| crystal | symmetry | method | result |
|---|---|---|---|
| Ni2AlSi | P63/mmc | r2SCAN | electron occupation of the 3d subshell per nickel atom 8.9; nickel 3d band centre (filled states only, Fermi level at zero) -2.60 eV; electron occupation of the 3p subshell per aluminum atom 2.3; aluminum 3p band centre (filled states only, Fermi level at zero) -4.44 eV; electron occupation of the 3p subshell per silicon atom 2.9; silicon 3p band centre (filled states only, Fermi level at zero) -4.93 eV |
| SrIrTeO6 | P-31c | r2SCAN | electron occupation of the 5d subshell per iridium atom 6.6; occupied Ir 5d band center relative to the valence band maximum -3.35 eV; electron occupation of the 5s subshell per tellurium atom 0.8; occupied Te 5s band center relative to the valence band maximum -10.50 eV; electron occupation of the 5p subshell per tellurium atom 1.3; occupied Te 5p band center relative to the valence band maximum -6.80 eV |
| Li6Yb(BO3)3 | P2_1/c | r2SCAN | electron occupation of the 5d subshell per ytterbium atom 1.1; occupied Yb 5d band center relative to the valence band maximum -3.50 eV; electron occupation of the 4f subshell per ytterbium atom 13.1; occupied Yb 4f band center relative to the valence band maximum -1.21 eV; electron occupation of the 2p subshell per boron atom 1.1; occupied B 2p band center relative to the valence band maximum -4.43 eV |
| Rh2GaSn | P4/mmm | r2SCAN | electron occupation of the 4d subshell per rhodium atom 8.5; rhodium 4d band centre (filled states only, Fermi level at zero) -2.90 eV; electron occupation of the 4s subshell per gallium atom 1.0; gallium 4s band centre (filled states only, Fermi level at zero) -7.84 eV; electron occupation of the 4p subshell per gallium atom 2.0; gallium 4p band centre (filled states only, Fermi level at zero) -4.59 eV |
| KP2TeO8 | P-3 | r2SCAN | electron occupation of the 5p subshell per tellurium atom 1.5; occupied Te 5p band center relative to the valence band maximum -8.23 eV; electron occupation of the 2p subshell per oxygen atom 4.9; occupied O 2p band center relative to the valence band maximum -4.08 eV |
| Sr2Y3Sn4 | P21/c | r2SCAN | electron occupation of the 4d subshell per yttrium atom 2.0; yttrium 4d band centre (filled states only, Fermi level at zero) -2.06 eV; electron occupation of the 5s subshell per tin atom 1.5; tin 5s band centre (filled states only, Fermi level at zero) -7.44 eV; electron occupation of the 5p subshell per tin atom 3.4; tin 5p band centre (filled states only, Fermi level at zero) -2.04 eV |
| Sr6Sn2Ge | P-62m | r2SCAN | electron occupation of the 5s subshell per tin atom 1.7; tin 5s band centre (filled states only, Fermi level at zero) -6.78 eV; electron occupation of the 5p subshell per tin atom 4.4; tin 5p band centre (filled states only, Fermi level at zero) -1.31 eV; electron occupation of the 4s subshell per germanium atom 1.7; germanium 4s band centre (filled states only, Fermi level at zero) -7.92 eV |
| MnAg3Au4 | I4/mmm | r2SCAN | electron occupation of the 3d subshell per manganese atom 5.4; manganese 3d band centre (filled states only, Fermi level at zero) -3.66 eV; electron occupation of the 4d subshell per silver atom 9.9; silver 4d band centre (filled states only, Fermi level at zero) -4.74 eV; electron occupation of the 5d subshell per gold atom 9.8; gold 5d band centre (filled states only, Fermi level at zero) -4.58 eV |
| Y5Ni2Al3 | Cmcm | r2SCAN | electron occupation of the 4d subshell per yttrium atom 2.0; yttrium 4d band centre (filled states only, Fermi level at zero) -1.64 eV; electron occupation of the 3d subshell per nickel atom 8.9; nickel 3d band centre (filled states only, Fermi level at zero) -2.12 eV; electron occupation of the 3p subshell per aluminum atom 2.5; aluminum 3p band centre (filled states only, Fermi level at zero) -1.98 eV |
| Y3AgGa2 | P4/mmm | r2SCAN | electron occupation of the 4d subshell per yttrium atom 2.1; yttrium 4d band centre (filled states only, Fermi level at zero) -2.09 eV; electron occupation of the 4d subshell per silver atom 9.7; silver 4d band centre (filled states only, Fermi level at zero) -5.19 eV; electron occupation of the 4s subshell per gallium atom 1.2; gallium 4s band centre (filled states only, Fermi level at zero) -6.39 eV |
| Cs2SiPo3 | C2/m | r²SCAN+rVV10 | electron occupation of the 5p subshell per cesium atom 6.0; occupied Cs 5p band center relative to the valence band maximum -8.63 eV; electron occupation of the 3p subshell per silicon atom 2.5; occupied Si 3p band center relative to the valence band maximum -3.91 eV; electron occupation of the 6p subshell per polonium atom 4.6; occupied Po 6p band center relative to the valence band maximum -1.41 eV |
| SrLaIr4Ge4 | P4/mmm | r2SCAN | electron occupation of the 5d subshell per lanthanum atom 2.1; lanthanum 5d band centre (filled states only, Fermi level at zero) -3.22 eV; electron occupation of the 4f subshell per lanthanum atom 0.2; lanthanum 4f band centre (filled states only, Fermi level at zero) -2.33 eV; electron occupation of the 5d subshell per iridium atom 8.1; iridium 5d band centre (filled states only, Fermi level at zero) -3.31 eV |
| La5FeAg2 | Pbam | r2SCAN | electron occupation of the 4d subshell per silver atom 9.7; silver 4d band centre (filled states only, Fermi level at zero) -5.16 eV |
| Ag3BiSb2S6 | P-1 | r2SCAN | electron occupation of the 4d subshell per silver atom 9.9; occupied Ag 4d band center relative to the valence band maximum -3.23 eV; electron occupation of the 6s subshell per bismuth atom 2.0; occupied Bi 6s band center relative to the valence band maximum -10.43 eV; electron occupation of the 6p subshell per bismuth atom 2.2; electron occupation of the 5s subshell per antimony atom 1.8 |
| Ba2AlSi | Amm2 | r2SCAN | electron occupation of the 5p subshell per barium atom 6.0; barium 5p band centre (filled states only, Fermi level at zero) -14.06 eV; electron occupation of the 3p subshell per aluminum atom 2.7; aluminum 3p band centre (filled states only, Fermi level at zero) -1.96 eV; electron occupation of the 3p subshell per silicon atom 3.8; silicon 3p band centre (filled states only, Fermi level at zero) -1.74 eV |
| La2Pd3InGa4 | P-4m2 | r2SCAN | electron occupation of the 5s subshell per indium atom 0.9; indium 5s band centre (filled states only, Fermi level at zero) -6.24 eV; electron occupation of the 5p subshell per indium atom 2.1; indium 5p band centre (filled states only, Fermi level at zero) -3.32 eV; electron occupation of the 4s subshell per gallium atom 1.1; gallium 4s band centre (filled states only, Fermi level at zero) -6.45 eV |
| DyCu4In | F-43m | r2SCAN | electron occupation of the 5d subshell per dysprosium atom 2.5; dysprosium 5d band centre (filled states only, Fermi level at zero) -3.12 eV; electron occupation of the 3d subshell per copper atom 9.7; copper 3d band centre (filled states only, Fermi level at zero) -3.20 eV; electron occupation of the 5s subshell per indium atom 1.2; indium 5s band centre (filled states only, Fermi level at zero) -6.30 eV |
| Ga2NpF6 | P-3m1 | r²SCAN+rVV10 | electron occupation of the 4s subshell per gallium atom 1.6; occupied Ga 4s band center relative to the valence band maximum -2.57 eV; electron occupation of the 4p subshell per gallium atom 0.7; occupied Ga 4p band center relative to the valence band maximum -3.68 eV; electron occupation of the 6d subshell per neptunium atom 1.1; occupied Np 6d band center relative to the valence band maximum -6.00 eV |
| SrSn3Br8 | R-3m | r²SCAN+rVV10 | electron occupation of the 5s subshell per tin atom 2.0; occupied Sn 5s band center relative to the valence band maximum -4.99 eV; electron occupation of the 5p subshell per tin atom 1.4; electron occupation of the 4p subshell per bromine atom 5.4; occupied Br 4p band center relative to the valence band maximum -2.35 eV |
| SrLa2PtO6 | P2_1/c | r2SCAN | electron occupation of the 2p subshell per oxygen atom 4.9; occupied O 2p band center relative to the valence band maximum -2.70 eV |
| Sr2Pd5Au5 | Pmmm | r2SCAN | electron occupation of the 4d subshell per palladium atom 9.5; palladium 4d band centre (filled states only, Fermi level at zero) -2.17 eV; electron occupation of the 5d subshell per gold atom 9.8; gold 5d band centre (filled states only, Fermi level at zero) -4.20 eV |
| Pd6Au2Sb | C2/m | r2SCAN | electron occupation of the 4d subshell per palladium atom 9.4; palladium 4d band centre (filled states only, Fermi level at zero) -2.51 eV; electron occupation of the 5d subshell per gold atom 9.7; gold 5d band centre (filled states only, Fermi level at zero) -4.34 eV; electron occupation of the 5s subshell per antimony atom 1.6; antimony 5s band centre (filled states only, Fermi level at zero) -10.08 eV |
| Sc2InAl | I4/mmm | r2SCAN | electron occupation of the 3d subshell per scandium atom 1.9; scandium 3d band centre (filled states only, Fermi level at zero) -1.52 eV; electron occupation of the 5s subshell per indium atom 1.1; indium 5s band centre (filled states only, Fermi level at zero) -6.11 eV; electron occupation of the 5p subshell per indium atom 2.5; indium 5p band centre (filled states only, Fermi level at zero) -2.59 eV |
| CoPt9Zn2 | P4/mmm | r2SCAN | electron occupation of the 3d subshell per cobalt atom 7.6; cobalt 3d band centre (filled states only, Fermi level at zero) -2.93 eV; electron occupation of the 5d subshell per platinum atom 9.0; platinum 5d band centre (filled states only, Fermi level at zero) -3.47 eV; electron occupation of the 3d subshell per zinc atom 10; zinc 3d band centre (filled states only, Fermi level at zero) -7.16 eV |